Computed values

We ran HSE06 on Mg3IrGa3Ge2 [P-62m] and found that its volume of the unit cell is 158.8 Å³ and its number of atoms in the cell is 9.

We ran optB88-vdW on silver(I) metaphosphate (AgPO3) [R3m] and found that its volume of the unit cell (hexagonal axes, Z = 3) is 199.7 Å³.

We ran MACE-MPA-0 (machine-learned potential) on ZnVF5 [C2/c] and found that its volume of the unit cell is 371.6 Å³ and its number of atoms in the cell is 28.

When ScGa3N4 [Pm-3m] is calculated with PBE, the volume of the unit cell is 82.73 Å³ and the number of formula units Z is 1.

We ran PBEsol on Ta2Nb4Se15 [Cm] and found that its volume of the unit cell is 1090 Å³, its number of formula units Z is 2 and its volume per atom is 25.95 Å³.

When LuHI [R-3m] is calculated with r²SCAN+rVV10, the volume of the unit cell (hexagonal axes, 18 atoms) is 388.1 Å³.

We ran PET-OMat-S (machine-learned potential) on titanium monosilicide (TiSi) [Cmcm] and found that its volume of the unit cell is 119.7 Å³, its number of atoms in the cell is 8 and its volume per atom is 14.97 Å³.

We ran r²SCAN on LaIrIn2 [Cmcm] and found that its volume of the unit cell (Z = 4) is 374.1 Å³ and its volume per atom is 23.38 Å³.

We ran r²SCAN+U+rVV10 on CoSnWO6 [Pbcn] and found that its volume of the unit cell is 403.9 Å³ and its number of atoms in the cell is 36.

When La4Rh7Sb6 [Im-3m] is calculated with r²SCAN, the volume of the unit cell (34 atoms) is 727.3 Å³ and the volume per atom is 21.39 Å³.

When VPt8Zn2 [C2/m] is calculated with r²SCAN, the volume of the unit cell (22 atoms) is 325.2 Å³.

We ran r²SCAN on K2SnSi3O9·H2O [P2_1/c] and found that its volume of the unit cell is 966.2 Å³ and its number of formula units Z is 4.

We ran LDA on Sc2AlIn3N6 [C2/m] and found that its volume of the unit cell (Z = 2) is 266.3 Å³.

We ran r²SCAN on Fe2IrB2 [P4/mbm] and found that its volume of the unit cell (Z = 2) is 98.40 Å³.

We ran SevenNet-l3i5 (machine-learned potential) on ZrNbSi [P-62m] and found that its volume of the unit cell (9 atoms) is 163.5 Å³ and its volume per atom is 18.16 Å³.

When Sr4TeS3 [Pm-3m] is calculated with PET-OMAD-S (machine-learned potential), the volume of the unit cell is 233.4 Å³ and the number of formula units Z is 1.